We ran rSCAN on MgCdSTe [Pmm2] (-3% biaxial strain in the (001) plane) and found that its calculated smallest direct gap is 1.399 eV.
When Na2O [Fd-3m] is calculated with LDA, the calculated smallest direct gap is 1.300 eV.